Simulation summary

| Compound | Symmetry | Functional | Calculated absorption threshold measured from the band-gap energy [eV] | Optical absorption edge at 10 μm⁻¹ (direct transitions only) [eV] | α_direct at λ = 589 nm [per μm] | Ideal PCE at 0.5 μm absorber thickness (direct transitions only) [%] |
|---|---|---|---|---|---|---|
| Sc2I2Cl | C2/m, monoclinic | r2SCAN+rVV10 shifted to the HSE06 gap | 0.34 | 1.49 | 16 | 22.8 |